First-principles data

compound & space group & method & result \\
\hline
1T-FeCl$_{2}$ & - & LDA & unit cell volume 56.01 Å³; number of formula units Z 1 \\
LuCuSe$_{2}$ & No. 12 & r2SCAN & cell volume V 356.5 Å³; number of formula units Z 4; volume per atom 22.28 Å³ \\
B4N2AsP & Pm & HSE06 & cell volume V 71.68 Å³; number of formula units Z 1; volume per atom 8.960 Å³ \\
Fe$_{3}$RhCo$_{2}$ & No. 123 & PET-OMat-S (machine-learned potential) & conventional cell volume (6 atoms) 73.21 Å³; volume per atom 12.20 Å³ \\